Simulation summary

crystal & theory & result \\
\hline
film of orthorhombic zinc orthostannate (101) [spinel (111)] on rhombohedral molybdenum disulfide (0001) & r²SCAN+rVV10 & W_sep 0.442 J m⁻²; minimum atom–atom distance between film and substrate 2.49 Å; dipole-induced potential shift at the interface 1.88 eV \\
I-4 Ti3Ge(100) on Im-3m Ta(100) & r²SCAN+rVV10 & W_sep 4.16 J m⁻²; minimum atom–atom distance between film and substrate 2.65 Å; contact potential -0.459 eV \\
film of rhombohedral KErS₂(10-14) on tetragonal AgIn₅Se₈(001) & r²SCAN+rVV10 & W_sep 0.51 J m⁻²; minimum atom–atom distance between film and substrate 2.46 Å; dipole-induced potential shift at the interface -0.51 eV \\
Fm-3m BaF2(111) on Pnma GaO2H(100), fit 2 & r²SCAN+rVV10 & W_sep 0.581 J m⁻²; minimum atom–atom distance between film and substrate 1.73 Å; dipole-induced potential shift at the interface -1.52 eV \\